First-principles data

At the r²SCAN+rVV10 level, Ba8Rh2Pt (C2/m) shows an elastic constant C44 of 5.4 GPa, an elastic constant C55 of 2.2 GPa, an elastic constant C66 of 8.8 GPa, an elastic constant C15 of -1.8 GPa, an elastic constant C25 of 0.4 GPa and an elastic constant C35 of -1.5 GPa.
According to r²SCAN + SOC, LaAs2P (Pm) (remark: The undoped crystal's own electrons and holes change the coefficient by 10 μV/K or more up to 10¹⁹ per cm³ at 300 K, up to 10²⁰ at 600 K and up to 10²¹ at 900 K, and the second set's often at heavier doping and lower temperature too. Those values, of which some even have their sign reversed, hang on the overlap, and on giving electrons and holes the same relaxation time. r2SCAN can close a real gap. HSE06 gives these bands no gap) has an undoped electrical conductivity over relaxation time along the best-conducting direction at 300 K of 4.9 ×10¹⁸ per Ω m s, an undoped electrical conductivity over relaxation time along the best-conducting direction at 600 K of 13 ×10¹⁸ per Ω m s, an undoped electrical conductivity over relaxation time along the best-conducting direction at 900 K of 26 ×10¹⁸ per Ω m s, an undoped electrical conductivity over relaxation time along the second principal axis at 300 K of 2.8 ×10¹⁸ per Ω m s, an undoped electrical conductivity over relaxation time along the second principal axis at 600 K of 8.5 ×10¹⁸ per Ω m s and an undoped electrical conductivity over relaxation time along the second principal axis at 900 K of 15 ×10¹⁸ per Ω m s.
At the DFT (r2SCAN) level, the aluminum germanide AlGe (Cmc21) shows a G of 36.0 GPa, a Young's modulus (Y) of 91.7 GPa, a Poisson ratio (ν) of 0.27, a mass density of 3.83 g/cm3, an incompressibility K of 66.0 GPa and a universal elastic anisotropy (AU) of 1.9.
According to DFT (r2SCAN), intermetallic Y4PtIn3 (P4/mmm) has an electron occupation of the 4d subshell per yttrium atom of 2.1, a centre of gravity of the occupied Y 4d states with respect to the Fermi energy of -2.31 eV, an electron occupation of the 5d subshell per platinum atom of 9.0, a centre of gravity of the occupied Pt 5d states with respect to the Fermi energy of -3.55 eV, an electron occupation of the 5s subshell per indium atom of 1.2 and a centre of gravity of the occupied In 5s states with respect to the Fermi energy of -5.84 eV.
At the DFT (r2SCAN) level, intermetallic TaMoPt6 (Pmm2) shows a N(EF) including spin-orbit coupling of 0.52 per eV per atom.
At the DFT (r2SCAN) level, LiPuOTe (P4/nmm) shows an atomisation energy per atom of 4.72 eV atom⁻¹, a mass density of 8.02 g/cm3 and a SOC-corrected formation energy of -2.224 eV atom⁻¹.
According to DFT (r2SCAN), Ca2Cu (Pnma) has a reflectance at a wavelength of 450 nm of 53 %, a reflectance at a wavelength of 550 nm of 72 %, a reflectance at a wavelength of 633 nm of 74 % and a reflectance at a wavelength of 650 nm of 74 %.
According to DFT (r2SCAN), intermetallic MnFe3 (P4/mmm) has a largest magnetic moment from the spin density integrated over an atomic sphere of 3.18 μB.
According to HSE06 + SOC, monoclinic BaBiO3 (C2/m) has an undoped electrical conductivity over relaxation time along the best-conducting direction at 600 K of 0.050 ×10¹⁸ per Ω m s, an undoped electrical conductivity over relaxation time along the best-conducting direction at 900 K of 0.56 ×10¹⁸ per Ω m s, an undoped electrical conductivity over relaxation time along the second principal axis at 600 K of 0.035 ×10¹⁸ per Ω m s, an undoped electrical conductivity over relaxation time along the second principal axis at 900 K of 0.42 ×10¹⁸ per Ω m s, an undoped σ/τ along the least conducting axis at 600 K of 0.029 ×10¹⁸ per Ω m s and an undoped σ/τ along the least conducting axis at 900 K of 0.36 ×10¹⁸ per Ω m s.
According to DFT (r2SCAN), Mg2Ag3Au2 (C2/m) has a formation energy from the elements of -0.3 eV atom⁻¹.
According to DFT (r2SCAN), intermetallic LaSc5Ru6 (Immm) has a La 5d contribution to N(EF) in states per eV per La atom of 0.33, a La 4f contribution to N(EF) in states per eV per La atom of 0.043, a Sc 3d contribution to N(EF) in states per eV per Sc atom of 0.29 and a Ru 4d contribution to N(EF) in states per eV per Ru atom of 0.46.
According to r²SCAN+rVV10, pyrite-type MgTe2 (Pa-3) has a compression modulus of 44 GPa.
According to DFT (LDA), intermetallic Sc3Rh2Pt (P4/mmm) has a formation energy from the elements of -1.1 eV atom⁻¹.
At the DFT (r2SCAN) level, intermetallic ZrHf2Ru3 (P4/mmm) (on the lattice of ZrTi2Ru3) shows an average nearest-neighbor distance of 2.710 angstrom and a mean Hf-site bond distance (CN = 8) of 2.709 angstrom.
According to DD-r²SCANH, Sr2Sc2O5 (P4/mmm) (-0.75% biaxial strain in the (100) plane) has a computed lowest direct bandgap of 4.534 eV.
At the DFT (r2SCAN) level, the scandium ruthenium zinc carbide Sc2RuZnC (P4/mmm) shows a reflectance at a wavelength of 450 nm of 48 %, a reflectance at a wavelength of 550 nm of 51 %, a reflectance at a wavelength of 633 nm of 53 % and a reflectance at a wavelength of 650 nm of 53 %.